- Ca6PtAg (#38), +2.25% strain along [010], no Poisson relaxation: HSE12+SOC computed band gap Eg 0.00 eV
- a-Al0.5N0.5, Co at an interstitial site (Co_i): HSE06 (remark: this method failed its lab check in oxides; a learned potential made the glass) σ[ε(+2/+1)] over sites, level referenced to the VBM 0.41 eV, σ[ε(+1/0)] over sites, level referenced to the VBM 0.26 eV
- Fe2Co2Pd4As3P (#42): HSE06 computed band gap Eg 0.00 eV
- NaIn7Sb7 (P-3m1): r2SCAN+rVV10 magnetization M 0.00 Bohr magnetons per atom
- Sr3Ca2Bi3 (P63/mcm): r2SCAN+rVV10 net spin moment μS from a spin-orbit calculation 0.96 μB per formula unit
- CaY2Cu4Ga2 (#12): r²SCAN unscreened Drude plasma energy 3.64 eV, smallest principal Drude plasma energy ħω_p 2.58 eV, energy of the lowest-lying plasmon 12.83 eV, quasi-static Q_LSPR (−ε1/ε2) at 633 nm 0.69, solar absorptivity of the opaque material 36 %, VLT (10 nm film) 35 %
- Ga2BiP (#122): r2SCAN+rVV10 distance between the nearest gallium and phosphorus atoms 2.38 Å, distance between the nearest gallium and bismuth atoms 2.71 Å
- LiEu2IrO6 (P21/c): r²SCAN bulk modulus B0 114 GPa
- ZrFe4Al (F-43m): r²SCAN formation energy per atom -0.19 eV atom⁻¹
- K4ThSe4 (#12): r²SCAN band gap Eg neglecting spin-orbit coupling (r2SCAN) 2.27 eV
- FeZn3Te4 (P-42m): HSE06 cell volume per atom 29.3 Å³ per atom
- SrFeF5(001) slab (#14), F termination above F and F, from the bulk band edges: HSE06 E_vac − E_CBM 4.78 eV
- Tl2BaMo2O8 (#166): r²SCAN cell volume per atom 18.0 Å³ per atom
- Fe3CoNi12 (#38): HSE06 largest local spin magnetic moment μ_spin 3.493 μB
- BeSnAsP (#24), at T = 300 K: r²SCAN lattice contribution to the thermal conductivity parallel to a 25 W/(m·K), LTC along the b-axis 26 W/(m·K), c-axis lattice thermal conductivity 23 W/(m·K)
- Rb2VSe3 (C2/m): r2SCAN+rVV10 effective electron mass at 13° to the [101] direction 2.0 mₑ, effective electron mass at 8° to the [10−1] direction 5.5 mₑ, electron m* (∥ b) 8.7 mₑ
- monoclinic CoGe: r²SCAN Co 3d partial density of states at the Fermi level per eV per Co atom 0.72, Ge 4s partial density of states at the Fermi level per eV per Ge atom 0.026, Ge 4p partial density of states at the Fermi level per eV per Ge atom 0.18
- Y5GaSe4 (I4/m): r²SCAN abs. cross section per particle volume (small sphere in water, 400–700 nm) 22 μm²/μm³, abs. cross section per particle volume (small sphere in water, 700–1350 nm) 13 μm²/μm³
- Sr6GeO8 (Fm-3m), holes: HSE06+SOC highest power factor normalised by the relaxation time at 300 K 31 ×10¹⁰ W/(m K² s), highest power factor normalised by the relaxation time at 600 K 46 ×10¹⁰ W/(m K² s), highest power factor normalised by the relaxation time at 900 K 49 ×10¹⁰ W/(m K² s)
- MnZn4Sn (#160), lattice fixed to that of MnCu4Sn: PBEsol+DMFT largest local d moment surviving at long times in the paramagnet 2.492 μB, max. instantaneous d moment 2.883 μB
- orthorhombic MoO3, Cu at an interstitial site (Cu_i): r2SCAN+rVV10 with HSE06 band edges (remark: further charges may be stable) ZPL energy for hole capture by the +1 charge state 1.85 eV, lattice relaxation energy for hole capture by the +1 charge state 0.85 eV, mean phonon energy ħω for hole capture at q = +1 60 meV, classical hole capture barrier (q = +1) 0.30 eV, emission maximum assuming radiative hole capture by a center of charge +1 1.01 eV, spectral width of the emission at T = 300 K (h⁺ capture, initial q = +1) 0.59 eV
- La2YTi (Pmmm), on the lattice of La2YSc: MS0 (remark: doubtful: it relaxed to a cell whose proportions differ from the given one's by over 8%) electronic density of states near the Fermi level (within about 0.2 eV) 1.402 states/eV per atom, mean Fermi velocity ⟨vF⟩ 2.505 10⁵ m/s
- MgFeAlCr3O8 (#1): r2SCAN+U shifted to the HSE06 gap static index of refraction (electronic only) 2.02, optical permittivity ε_opt 4.09, n(589 nm) 2.08, birefringence Δn at long wavelengths 0.032, birefringence Δn at 589 nm 0.043, constringence 23
- ordered Mg0.5Zn0.5S (#122): r2SCAN+rVV10 bulk modulus B0 70 GPa
- Zr6NiAu2 (#189): r²SCAN (remark: metallic, and in good metals electrons carry most of the heat) Pugh's ductility index (B/G) 4.79, speed of sound (longitudinal) 4.13 km/s, shear sound velocity 1.67 km/s, average sound velocity 1.89 km/s, Debye temperature θD 206 K, κL,min 0.56 W/(m·K)
- Y3Mg2Sb3O14 (R-3m): r²SCAN Pugh's ductility index (B/G) 1.67, speed of sound (longitudinal) 7.44 km/s, shear sound velocity 4.29 km/s, average sound velocity 4.77 km/s, Debye temperature θD 618 K, κL,min 1.7 W/(m·K)
- PtSO4 (#15): r²SCAN energy offset between the first and second valence bands 0.19 eV
- CsLuW2O8 (#13), at T = 300 K: r²SCAN a-axis lattice thermal conductivity of a single 100 nm grain 0.57 W/(m·K), lattice thermal conductivity along the b axis within a single 100 nm grain 1.6 W/(m·K), single-grain lattice thermal conductivity κl (c axis, 100 nm grain) 2.8 W/(m·K)
- MoGeO2 (#166), -1% strain applied along the [11-20] axis: r²SCAN lowest optical-branch frequency at the BZ center (negative for an imaginary mode) 81.04 cm^-1
- Rb3Ac2BiS6 (#12), substitutional F impurity at the S site (F_S), on the 8j site with fractional coordinates 0.23, 0.34, 0.71: r2SCAN+rVV10 with HSE06 band edges ZPL energy for hole capture by the 0 charge state 2.46 eV, lattice relaxation energy for hole capture by the 0 charge state 1.13 eV, mean phonon energy ħω for hole capture at q = 0 18 meV, lower bound on the Huang–Rhys factor S for hole capture in charge state 0 63.2, classical hole capture barrier (q = 0) 0.39 eV, emission maximum assuming radiative hole capture by a center of charge 0 1.32 eV
- K2Li2Cd2Se3S (C2): PET-MAD-S 1.6 (machine-learned potential) lowest optical-branch frequency at the BZ center (negative for an imaginary mode) 48.08 cm^-1
- CrTi2HfN4 (Cm): PBEsol unit cell dimension a 9.800 Å, cell parameter along the b axis 3.032 Å, c 5.260 Å, calculated density 8.246 g/cm³, average nearest-neighbor distance 2.042 Å, β (conventional cell) 99.94 degrees